K<sub>2</sub>CdGeSe<sub>4</sub> (I-42m, No. 121)
functional: r²SCAN+rVV10
unit-cell volume (Z = 2): 429.9 Å³

Ti4NbTc (C2/m)
functional: r2SCAN meta-GGA
unit-cell volume (Z = 2): 199.4 Å³

K<sub>2</sub>VF<sub>7</sub> (Pmmn, No. 59)
functional: r²SCAN+rVV10
unit-cell volume (Z = 2): 293.6 Å³

MoNi (P4/mmm, No. 123)
functional: DFT (PBE)
unit-cell volume (6 atoms): 80.45 Å³
volume per atom: 13.41 Å³